{"compound": "N3 Nb1 Ta2", "space_group": "P6̄2c", "method": "DFT-HSE06", "E_f [eV per atom]": -1.30}
{"compound": "B1 Ca1 Cu2 Zn2", "space_group": "P4/mmm", "method": "DFT-PBEsol", "E_f [eV per atom]": -0.05}
{"compound": "Ag5 La1 Te4", "space_group": "Immm", "method": "r2SCAN+rVV10", "E_f [eV per atom]": -0.46}
{"compound": "Cl6 Pt1 Sr1", "space_group": "R3̄m", "method": "DFT (LDA)", "remark": "doubtful: it includes the strain energy of another functional's geometry", "E_f [eV per atom]": -1.40}
{"compound": "Ga2SiSe", "space_group": "Pna21", "method": "DFT-r2SCAN", "E_f [eV per atom]": -0.30}
{"compound": "zinc-blende beryllium telluride", "method": "DFT-HSE06", "E_f [eV per atom]": -0.50}
{"compound": "La4 O10", "space_group": "C2/m", "method": "r2SCAN+rVV10", "E_f [eV per atom]": -2.69}
{"compound": "ordered Hf₀.₅Ti₀.₅NbSeTe₃", "space_group": "P1", "method": "rVV10", "E_f [eV per atom]": -0.61}
{"compound": "Al1 Br1 S1", "space_group": "C2/m", "method": "r2SCAN+rVV10", "E_f [eV per atom]": -1.25}
{"compound": "Ga4 Mn1", "space_group": "Im3̄m", "method": "DFT-r2SCAN", "E_f [eV per atom]": -0.14}
{"compound": "Ge2C3", "space_group": "C2/m", "method": "vdW-DF3-opt2", "remark": "doubtful: it includes the strain energy of another functional's geometry", "E_f [eV per atom]": 0.93}
{"compound": "Mg3 O5 Se1", "space_group": "P1̄", "method": "r2SCAN+rVV10", "E_f [eV per atom]": -2.28}
{"compound": "C3 Ga3 Sc2 Zr4", "space_group": "C2/c", "method": "DFT-r2SCAN", "E_f [eV per atom]": -0.78}
{"compound": "Ba2 S5 Sn2", "space_group": "C2/m", "method": "r2SCAN+rVV10", "E_f [eV per atom]": -1.33}
{"compound": "Gd1 S3 Tl3", "space_group": "P2₁/m", "method": "r2SCAN+rVV10", "E_f [eV per atom]": -1.15}
{"compound": "Ti5 Zr1", "space_group": "P6̄2m", "method": "BEEF-vdW", "remark": "doubtful: it includes the strain energy of another functional's geometry", "E_f [eV per atom]": 0.03}
{"compound": "Co2NiSi3", "space_group": "P-3m1", "method": "MACE-MPA-0 (machine-learned potential)", "E_f [eV per atom]": -0.36}
{"compound": "Ruddlesden-Popper Ca₃Ti₂O₇", "method": "r2SCAN+rVV10", "E_f [eV per atom]": -3.46, "experiment": "formation enthalpy = -4004 kJ/mol (298 K)"}
{"compound": "Y3Ag2Al7", "space_group": "R-3m", "method": "DFT-r2SCAN", "E_f [eV per atom]": -0.50}
{"compound": "PdPtB", "space_group": "Pmn21", "method": "DFT-r2SCAN", "E_f [eV per atom]": -0.30}
{"compound": "GdH2Cl", "space_group": "R-3m", "method": "r2SCAN+rVV10", "E_f [eV per atom]": -1.41}
{"compound": "Cu1 Pt1 Zn2", "space_group": "I4/mmm", "method": "DFT-r2SCAN", "E_f [eV per atom]": -0.40}
{"compound": "Pt3 S5 Se1", "space_group": "R3", "method": "HSE06+D3(BJ)", "remark": "doubtful: it includes the strain energy of another functional's geometry", "E_f [eV per atom]": -0.49}
{"compound": "Ca2In3Sn3", "space_group": "Pmmm", "method": "DFT-r2SCAN", "E_f [eV per atom]": -0.39}